DFT results

Crystal, Symmetry, Theory, Result
BaTi3Nb4O17, Cmcm, DFT-r2SCAN, first-neighbor distance r(Ti–O) 1.77 Å; first-neighbor distance r(Nb–O) 1.83 Å; first-neighbor distance r(Ba–O) 2.65 Å
CsAg2PSe4, I222, r2SCAN+rVV10, first-neighbor distance r(P–Se) 2.22 Å; first-neighbor distance r(Ag–Se) 2.54 Å; first-neighbor distance r(Cs–Se) 3.53 Å
La2Au3, R-3m, DFT-r2SCAN, Au–Au nearest-neighbor distance 2.73 Å; first-neighbor distance r(La–Au) 3.20 Å
Ta5Nb4Pt, P4/mmm, DFT-r2SCAN, first-neighbor distance r(Ta–Nb) 2.82 Å; first-neighbor distance r(Ta–Pt) 2.82 Å
Na2CS3, C2/c, DFT-r2SCAN, first-neighbor distance r(C–S) 1.72 Å; first-neighbor distance r(Na–S) 2.85 Å
VMnCoGe, F-43m, DFT-r2SCAN, first-neighbor distance r(Mn–Ge) 2.49 Å; first-neighbor distance r(V–Co) 2.49 Å; first-neighbor distance r(V–Mn) 2.49 Å
Rb3SrPb2F9, P-3m1, DFT-r2SCAN, first-neighbor distance r(Pb–F) 2.37 Å; first-neighbor distance r(Sr–F) 2.37 Å; first-neighbor distance r(Rb–F) 3.01 Å
BaSi2P2, P42mc, DFT-r2SCAN, first-neighbor distance r(Si–P) 2.25 Å; first-neighbor distance r(Ba–P) 3.32 Å
CrCoRu2, P4/mmm, DFT-r2SCAN, first-neighbor distance r(Co–Ru) 2.60 Å; first-neighbor distance r(Cr–Ru) 2.60 Å
RaAcAgTe3, Cmcm, r2SCAN+rVV10, first-neighbor distance r(Ag–Te) 2.84 Å; first-neighbor distance r(Ac–Te) 3.27 Å; first-neighbor distance r(Ra–Te) 3.56 Å
Mg7Ag12Ga, R3m, DFT-r2SCAN, first-neighbor distance r(Ag–Ga) 2.76 Å; first-neighbor distance r(Mg–Ag) 2.77 Å; Ag–Ag nearest-neighbor distance 2.83 Å
MnScCl5, C2/c, r2SCAN+U+rVV10, first-neighbor distance r(Mn–Cl) 2.37 Å; first-neighbor distance r(Sc–Cl) 2.48 Å